DFT results

Q: What does DFT-r2SCAN give for MgAu2HfO4 in P2/m?
A: The unit cell volume (Z = 1) is 108.5 Å³.

Task: estimate the DFT-PBEsol result for monoclinic Ir2Na2RbK3Br12 in Cm.
Answer: volume of the unit cell 1288 Å³ and number of formula units Z 2